Calculated properties

compound; space group; method; wavenumber ν̃ of the most intense IR line [1/cm]; intensity of the strongest infrared line [km/mol]; total IR intensity [km/mol]; highest polar LO phonon frequency [1/cm]
Ca4SnTe5; I4/mmm, no. 139; r2SCAN+rVV10 and r2SCAN; 10; 1454; 3898; 215